Computed values

Within DFT-PBEsol, Pd1 Pt1 Si2 in Pmn21 is found to have a unit-cell volume (Z = 2) of 117.6 Å³ and a volume per atom of 14.70 Å³.
Ag1 Li2 Pb1 in Fm-3m was studied in DFT (r2SCAN), where its conventional cell volume equals 288.0 Å³ and its number of atoms in the cell equals 16.
Within DFT-PBEsol, Sr2ZnPBi in Cmc21 is found to have a unit-cell volume (20 atoms) of 561.7 Å³.
Within DFT (r2SCAN), N8 Na4 Ti1 U3 in C2 is found to have a volume of the conventional unit cell (32 atoms) of 449.3 Å³.
Within hybrid DFT (HSE06), Gd1 Ge2 Mg1 Pt1 in I-4m2 is found to have a volume of the unit cell of 188.5 Å³ and a number of formula units Z of 2.
Within N12, Cu1 Ni1 O2 in Pmmm is found to have a volume of the conventional unit cell (Z = 1) of 35.43 Å³.
Within PBE+D3(BJ), S in P3221 is found to have a cell volume of 71.50 Å³, a number of atoms in the cell of 3 and a volume per atom of 23.83 Å³.
Within DFT-PBEsol, Fe2Ge3Si in Fmm2 is found to have a cell volume of 321.4 Å³ and a number of atoms in the cell of 24.
Sn2C3Si3 in Pm was studied in DFT (LDA), where its cell volume V equals 129.8 Å³ and its number of atoms in the cell equals 8.
Bi1 Na1 O6 Sn2 in C2/m was studied in DFT (r2SCAN), where its unit-cell volume (Z = 2) equals 326.5 Å³ and its volume per atom equals 16.33 Å³.
CuInO2 in P3m1 was studied in DFT (LDA), where its unit cell volume (Z = 1) equals 53.02 Å³.
Cs1 I6 Lu1 Rb2 in R3 was studied in rev-vdW-DF2, where its unit-cell volume (hexagonal axes, 30 atoms) equals 1543 Å³.